When TaPd6Sn (space group P4/mmm, no. 123) is calculated with r2SCAN, the colour CIELAB (L*) is 83, the colour CIELAB (a*) is -5, the colour CIELAB (b*) is 2 and the colour CIELAB (C*) is 5. We ran r2SCAN on TiAu4 (space group I4/m) (+0.8% biaxial strain in the (110) plane) (remark: without LO-TO splitting) and found that its highest zone-center phonon frequency is 198 cm⁻¹. We ran r2SCAN on La3Ni7Cu2 (space group R-3m, no. 166) and found that its bulk modulus is 120 GPa. When TaAuZn2 (space group P4/mmm, no. 123) is calculated with r2SCAN, the field gradient Vzz (Ta) is 20.1 ×10²¹ V/m², the field gradient's asymmetry (Ta) is 0.00, the quadrupole coupling size (Ta) is 1541 MHz, the highest NQR line (Ta) is 330 MHz, the field gradient Vzz (Zn) is -1.91 ×10²¹ V/m² and the field gradient's asymmetry (Zn) is 0.00. We ran r2SCAN on VNiRuAl (space group F-43m, no. 216) and found that its unscreened plasma energy of free electrons is 2.12 eV, its lowest plasmon is 17.22 eV, its sunlight absorbed by an opaque piece is 46 %, its daylight through a 10 nm film is 21 % and its mean interband ε2 from 800 to 2500 nm is 35. We ran r²SCAN+rVV10 on C8H18N12 (space group P-1, no. 2) and found that its mean Bader charge (C) is 0.61 e, its mean Bader charge (H) is 0.21 e and its mean Bader charge (N) is -0.72 e. We ran r2SCAN on CuMg7O8 (space group P4/mmm) and found that its elastic constant (C11) is 299 GPa, its elastic constant (C12) is 99.7 GPa, its elastic constant (C13) is 110 GPa, its elastic constant (C33) is 304 GPa, its elastic constant (C44) is 144 GPa and its elastic constant (C66) is 143 GPa. When the (11-20) surface of TbPdIn (space group P-62m) (ending in 2 In over 3 Pd and, on the other side, ending in In over 2 Tb) is calculated with r2SCAN, the mean surface energy is 1.29 J/m² and the mean tensile surface stress averaged over directions is 1.0 N/m. When La2Si3O9 (space group P6_3/m, no. 176) is calculated with r2SCAN, the bulk modulus is 60 GPa. We ran TASK on Mo on the vanadium site (site 1 of 2) in tavorite-type LiPVO4F (25% Mo) (remark: doubtful: the result may have an error that comes from the set-up or the analysis) and found that its computed widest gap near the Fermi level is 1.323 eV. We ran r2SCAN on ZnTiO3 (space group Pnma) (on the lattice of ZnZrO3) and found that its lowest optical phonon at the zone centre (negative if imaginary) is -249.8 cm⁻¹ and its long-wavelength refractive index (mean over directions) is 2.522. We ran r2SCAN on a neutral Cu vacancy in Ni2Cu8Au (space group C2/m) (site 4i at 0.45 0 0.28, Cu-rich) and found that its formation energy is 0.9 eV. When Se in place of Si at the interface of NiSi2(110) on Si(110) (1.59×10¹⁴ per cm²) is calculated with r2SCAN (remark: an idealized interface; this method failed its lab check), the segregation energy (from the interior of Si) is -1.18 eV, the segregation energy (from the interior of NiSi2) is -1.22 eV, the partition energy (inside NiSi2 less inside Si) is 0.05 eV and the shift of the electron barrier (doped less clean) is -0.11 eV. We ran r2SCAN on the (001) surface plane of Fe2Se3S (space group Pm, no. 6) (Se termination above Fe and Se and, on the other side, Se termination above Fe and S) and found that its mean surface energy is 1.12 J/m², its empty surface states below conduction bottom is 0.72 eV and its mean tensile surface stress averaged over directions is 1.1 N/m. We ran r2SCAN on Y2CuAg (space group Amm2) and found that its interband ε2 (3 eV) is 5.7 and its interband ε2 (5 eV) is 3.5. When CaEu2B10O19 (space group C2) is calculated with r2SCAN, the volume is 10 Å³ per atom. We ran r²SCAN with hybrid band edges on amorphous Ca2Sc2O5 on SiGe (remark: a learned potential made the glass; this method failed its lab check) and found that its electron barrier is 2.168 eV and its hole barrier is 2.602 eV. When HfZr2Fe9 (space group R-3m) is calculated with r²SCAN with spin–orbit coupling, the spin magnetisation is 1.24 T. When W5Pt (space group Cmmm) is calculated with HSE06, the lowest optical phonon at the zone centre (negative if imaginary) is -51.60 cm⁻¹. When Se2O2F2 (space group C2, no. 5) is calculated with r²SCAN+rVV10, the electrons per atom (filled shells, Se 4p) is 2.4, the band centre from the valence band top (filled shells, Se 4p) is -5.17 eV, the electrons per atom (filled shells, O 2p) is 4.6, the band centre from the valence band top (filled shells, O 2p) is -3.62 eV, the electrons per atom (filled shells, F 2p) is 5.4 and the band centre from the valence band top (filled shells, F 2p) is -4.88 eV. When Ca2Ga5Al3 (space group P-4m2, no. 115) is calculated with r2SCAN, the density is 4.17 g/cm³. When Al7S10 (space group R32, no. 155) is calculated with HSE06, the computed band gap is 3.7 eV. When MgCrSF5 (space group P1, no. 1) is calculated with r²SCAN+U, the energy above hull is 250 meV/atom and the density is 2.33 g/cm³. When VO2Te (space group C2/m, no. 12) is calculated with HSE06, the computed band gap is 0.0 eV.